Simulation summary

DFT-r2SCAN run on Nd₄MnOSe₆ (P6₃mc) finished: phonon cutoff frequency = 405 cm^-1, maximum ω_LO(Γ) = 405 cm^-1, average phonon frequency ⟨ω⟩ = 143 cm^-1, T_D derived from the average phonon frequency = 275 K, width of the widest forbidden frequency range between phonon bands = 167 cm^-1, energy of zero-point lattice vibrations = 26.6 meV per atom
r²SCAN+rVV10 run on alpha-lead dioxide (Pbcn) finished: bulk modulus K = 125 GPa [measured: bulk modulus = 141 GPa (II)]
a learned potential run on amorphous Si₀.₈₅Mg₀.₁Y₀.₀₅O₁.₁₄N₀.₄₉ finished: mass density (ρ) = 2.720 g cm⁻³, atomic density = 77.125 atoms/nm³, mean cation co-ordination number = 4.172
DFT-r2SCAN run on SrRuIrO₆ (strontium ruthenium iridium oxide) (P312), at T = 600 K finished: median velocity of phonons carrying heat along the worst-conducting direction = 1.6 km s⁻¹, κ-weighted median phonon lifetime for transport along the least conductive direction = 6.6 ps